Calculated properties

When Ge5HfN8 (Pm, no. 6) is calculated with PET-MAD-S 1.6 (machine-learned potential), the volume of the unit cell is 182.9 Å³ and the number of formula units Z is 1.
When C18H16Br2N4 (P2_1/c, no. 14) is calculated with r2SCAN+rVV10, the cell volume (80 atoms) is 823.2 Å³.
We ran HSE06 on CoNiF6 (R-3, no. 148) and found that its unit cell volume (hexagonal axes, Z = 3) is 274.8 Å³.
When Al4NPAs2 (Pmm2, no. 25) is calculated with PET-OMAD-S (machine-learned potential), the volume of the unit cell (8 atoms) is 147.5 Å³.
We ran PBEsol on Mg2WB6 (P6/mmm) and found that its volume of the unit cell is 82.32 Å³, its number of atoms in the cell is 9 and its volume per atom is 9.147 Å³.
We ran LDA on In4Ag2Sc (P4/mmm, no. 123) and found that its volume of the unit cell is 145.2 Å³ and its number of atoms in the cell is 7.
When ZnSn(BO3)2 (R-3) is calculated with r2SCAN, the unit cell volume (hexagonal axes) is 288.9 Å³ and the number of atoms in the cell is 30.
When Mo2SSe2Te (P3m1, no. 156) is calculated with PBE+D3(BJ), the volume of the unit cell is 120.4 Å³, the number of formula units Z is 1 and the volume per atom is 20.07 Å³.
We ran r2SCAN on CuPdCoFe3 (P3m1, no. 156) and found that its conventional cell volume is 73.66 Å³, its number of atoms in the cell is 6 and its volume per atom is 12.28 Å³.
When SnGeSb2Te5 (Cm, no. 8) is calculated with SevenNet-l3i5 (machine-learned potential), the unit cell volume is 606.6 Å³, the number of atoms in the cell is 18 and the volume per atom is 33.70 Å³.
We ran MACE-MPA-0 (machine-learned potential) on AuHfB4 (P6/mmm, no. 191) and found that its unit cell volume (Z = 1) is 61.27 Å³.
When Sr2CuNiN2 (Pmmm) is calculated with r2SCAN, the conventional cell volume (Z = 1) is 101.6 Å³.
When BaC4O4 (C2/m) is calculated with r2SCAN+rVV10, the unit cell volume (Z = 2) is 253.8 Å³ and the volume per atom is 14.10 Å³.
We ran PET-OMat-S (machine-learned potential) on Pb6S5Se (C2/m, no. 12) and found that its unit-cell volume is 661.8 Å³ and its number of formula units Z is 2.
We ran rigid-ion Morse (force field) on 2H-AlCuO2 (P6_3/mmc, no. 194) and found that its unit-cell volume is 78.72 Å³ and its number of formula units Z is 2.
When Re (P6_3/mmc, no. 194) is calculated with EAM (force field), the volume of the conventional unit cell (4 atoms) is 59.00 Å³.
We ran PBEsol on Co5Mn6Ge (Cmmm, no. 65) and found that its unit cell volume (24 atoms) is 276.3 Å³.
We ran r2SCAN on In2Ga3AsN4 (P1) and found that its unit cell volume is 148.1 Å³ and its number of formula units Z is 1.
When AuPd2Sn2Sb (R-3m) is calculated with PET-OMAD-S (machine-learned potential), the unit cell volume (hexagonal axes, 18 atoms) is 383.3 Å³ and the volume per atom is 21.30 Å³.
When Ga3YN4 (P6_3mc, no. 186) is calculated with r2SCAN, the conventional cell volume is 206.7 Å³ and the number of formula units Z is 2.
We ran r2SCAN on Cr2Ag2O7 (P-1, no. 2) and found that its unit cell volume is 291.9 Å³ and its number of formula units Z is 2.
When Al2TeSeS3 (Cm, no. 8) is calculated with rev-vdW-DF2, the cell volume V is 335.9 Å³ and the number of atoms in the cell is 14.
We ran r2SCAN on Ho2Ge2O7 (P41212) and found that its volume of the conventional unit cell (44 atoms) is 567.6 Å³.
When PdFe4Hf (F-43m, no. 216) is calculated with r2SCAN, the cell volume is 329.0 Å³ and the number of formula units Z is 4.
When FeHgF6 (P-1, no. 2) is calculated with r2SCAN+U, the unit cell volume is 112.3 Å³ and the number of atoms in the cell is 8.
We ran PBE+D3(BJ) on WMo2S6 (Cm, no. 8) and found that its conventional cell volume is 310.3 Å³ and its number of atoms in the cell is 18.
When W2HfTa3 (P4/mmm, no. 123) is calculated with PBEsol, the unit-cell volume is 104.8 Å³ and the number of formula units Z is 1.
We ran r2SCAN+rVV10 on CBrF3 (Cmc2_1, no. 36) and found that its unit cell volume (Z = 4) is 336.2 Å³ and its volume per atom is 16.81 Å³.
We ran PET-OMAD-S (machine-learned potential) on FeHfSi (Pnma, no. 62) and found that its unit cell volume is 169.7 Å³ and its number of atoms in the cell is 12.
We ran r2SCAN on Sn2SrTe3 (P-3m1, no. 164) and found that its conventional cell volume (6 atoms) is 207.0 Å³.
We ran r2SCAN on RhZnCuO4 (Imma, no. 74) and found that its volume of the conventional unit cell is 296.5 Å³ and its number of atoms in the cell is 28.
When AlGa2NSb2 (P3m1, no. 156) is calculated with PBE, the unit-cell volume is 141.8 Å³ and the number of formula units Z is 1.